[r2SCAN+rVV10] Ba6Te2Se3S (C2/m, monoclinic), T = 300 K: lattice thermal conductivity within one 100 nm grain (a) = 1.8 W/(m K), lattice thermal conductivity within one 100 nm grain (b) = 2.2 W/(m K), lattice thermal conductivity within one 100 nm grain (c) = 2.1 W/(m K)
[HSE06 hybrid DFT] CH7N7O4 (Pc, monoclinic): theoretical least direct gap = 3.74 eV, theoretical band gap with spin-orbit coupling = 3.66 eV
[r2SCAN+rVV10] Li2CeSnBr8 (P-1, triclinic): field gradient Vzz (Li) = 0.068 ×10²¹ V/m², field gradient's asymmetry (Li) = 0.80, quadrupole coupling size (Li) = 0.065 MHz, highest NQR line (Li) = 0.036 MHz, field gradient Vzz (Sn) = -6.83 ×10²¹ V/m², field gradient's asymmetry (Sn) = 0.80
[r2SCAN meta-GGA] W0.75Fe0.25 (Im-3m), random alloy: mixing energy = 152.8 meV/atom, interaction parameter = 0.815 eV per shared site, net spin moment = 0.61 μB/atom, density = 16.81 g/cm³, volume above Vegard's law = 1.4 %
[r2SCAN+rVV10] Tl2MnHf2Se6 (C2/m): volume = 27 Å³ per atom
[DFT (PBEsol)] Ta2V3Sn (P63/mmc, hexagonal), neutral H_i defect, supercell of 36 atoms: density of states within about 0.4 eV of the Fermi level = 1.024 states/eV per atom
[r2SCAN meta-GGA] TmN (Fm-3m, cubic) (remark: without LO-TO splitting): highest zone-center phonon = 197 cm⁻¹
[HSE06 + SOC] In2AsP (I-42d), holes: Seebeck coefficient at 600 K (doping 1e+18 per cm³) = 576 μV/K, Seebeck coefficient at 600 K (doping 1e+19 per cm³) = 380 μV/K, Seebeck coefficient at 600 K (doping 1e+20 per cm³) = 202 μV/K, Seebeck coefficient at 600 K (doping 1e+21 per cm³) = 82 μV/K
[r2SCAN meta-GGA] TiV2Rh9 (P4/mmm, tetragonal): states at the Fermi level per eV per atom of its element (Ti 3d) = 0.32, states at the Fermi level per eV per atom of its element (V 3d) = 0.52, states at the Fermi level per eV per atom of its element (Rh 4d) = 0.50
[MACE-MPA-0 (machine-learned potential)] TiAs (P-6m2, hexagonal), -3% biaxial strain in (0001), no Poisson relaxation: energy relative to the unstrained cell = 19.56 meV/atom, mean in-plane stress, positive in tension = -6.920 GPa
[r2SCAN meta-GGA] Hg3SSeTe (Cm, monoclinic): lowest optical phonon at the zone centre (negative if imaginary) = 17.38 cm⁻¹
[r2SCAN meta-GGA] Ba2BiTcO6 (I4/m, tetragonal): distance to the next valence band of its spin = 0.00 eV